First-principles data

GeWO5 (space group I-4, tetragonal) by r2SCAN meta-GGA -> unit cell volume (Z = 10) 840.7 Å³
Sc2CuAgSn2S6 (space group Cm, monoclinic) by r²SCAN+rVV10 -> cell volume V (24 atoms) 506.4 Å³
WS2 (space group P31m, trigonal) by GGA-PBE -> conventional cell volume (18 atoms) 391.3 Å³
MgIr2O6 (space group C2/m) by r2SCAN meta-GGA -> unit-cell volume 199.6 Å³, number of atoms in the cell 18
Al7P2As5 (space group R3m, rhombohedral) by HISS -> volume of the conventional unit cell (hexagonal axes) 922.3 Å³, number of formula units Z 3
MgScPdSn (space group F-43m, cubic) by HISS -> volume of the unit cell (16 atoms) 310.3 Å³
HfSi (space group Cmmm) by GGA-PBEsol -> unit-cell volume 68.06 Å³, number of formula units Z 2, volume per atom 17.02 Å³
U5Si3C (space group P63/mcm) by r2SCAN meta-GGA -> unit cell volume 365.9 Å³, number of atoms in the cell 18
CsBiCuCl5 (space group C2/c) by r²SCAN+rVV10 -> conventional cell volume (32 atoms) 986.6 Å³
KSrBiHfO6 (space group F-43m, cubic) by r2SCAN meta-GGA -> volume of the conventional unit cell 565.2 Å³, number of atoms in the cell 40, volume per atom 14.13 Å³
Cr7(PO4)6 (space group P-1, triclinic) by r²SCAN+rVV10 -> cell volume V (Z = 1) 398.5 Å³, volume per atom 10.77 Å³
Ti2Co3Ni3 (space group Pmmm, orthorhombic) by r2SCAN meta-GGA -> volume of the conventional unit cell 91.60 Å³, number of atoms in the cell 8
Li4AgCu (space group Amm2, orthorhombic) by HISS -> cell volume (Z = 2) 191.9 Å³, volume per atom 15.99 Å³
HfSi3O8 (space group P-4m2, tetragonal) by SevenNet-0 (machine-learned potential) -> unit cell volume (Z = 1) 241.5 Å³
La2Rh2Sb (space group Immm, orthorhombic) by r2SCAN meta-GGA -> cell volume V (Z = 2) 233.0 Å³, volume per atom 23.30 Å³
LiAg2NbS4 (space group P-42m, tetragonal) by vdW-DF3-opt1 -> volume of the unit cell 207.9 Å³, number of formula units Z 1, volume per atom 25.99 Å³
Y6CoSn2 (space group Imm2, orthorhombic) by r2SCAN meta-GGA -> unit cell volume 991.4 Å³, number of formula units Z 4
CaSnF4 (space group R-3m, rhombohedral) by SevenNet-l3i5 (machine-learned potential) -> cell volume (hexagonal axes, Z = 3) 278.5 Å³, volume per atom 15.47 Å³
Cu2GaAlS4 (space group I-42m) by r2SCAN meta-GGA -> unit-cell volume (16 atoms) 294.9 Å³
Ti4VFe5 (space group P4/mmm, tetragonal) by r2SCAN meta-GGA (remark: doubtful) -> cell volume V (10 atoms) 133.5 Å³
Co2Rh3Pt2 (space group Cmmm) by r2SCAN meta-GGA -> cell volume 192.9 Å³, number of atoms in the cell 14, volume per atom 13.78 Å³
LiMg2IrAg2 (space group P-3m1, trigonal) by r2SCAN meta-GGA -> volume of the unit cell 95.04 Å³, number of formula units Z 1, volume per atom 15.84 Å³
ScTaO4 (space group P2/m, monoclinic) by MACE-MPA-0+D3(BJ) (machine-learned potential) -> unit cell volume 79.96 Å³, number of formula units Z 1
C49 HfSi2 (space group Cmcm, orthorhombic) by CHGNet 0.3.0 (machine-learned potential) -> unit cell volume 197.4 Å³, number of formula units Z 4